PET-OMAD-S (machine-learned potential) predicts that Al8As7P (space group Pm, #6) has a cell volume V of 361.1 Å³ and a number of formula units Z of 1.
GGA-PBEsol gives C4NbTa2Ti (space group Pmm2, #25) a cell volume V of 85.80 Å³ and a number of atoms in the cell of 8.
MACE-MPA-0 (machine-learned potential) gives Ta2W3 (space group R-3m, #166) a unit cell volume (hexagonal axes, 15 atoms) of 252.5 Å³.
GGA-PBEsol predicts that GeLi2O3 (space group Cc, #9) has a unit cell volume of 254.3 Å³ and a number of formula units Z of 4.
r²SCAN gives Zn3Ti2N4 (space group Cm) a cell volume of 1784 Å³ and a number of formula units Z of 16.
GGA-PBEsol gives Br2Cl2Cs2Pt (space group Pmm2, #25) a unit cell volume (7 atoms) of 266.4 Å³.
B3LYP predicts that Ga2GeNa2S6 (space group Fdd2, #43) has a cell volume V (Z = 8) of 2221 Å³ and a volume per atom of 25.24 Å³.
BEEF-vdW predicts that Br4I2Rb2Se (space group C2/m, #12) has a conventional cell volume of 717.7 Å³, a number of atoms in the cell of 18 and a volume per atom of 39.87 Å³.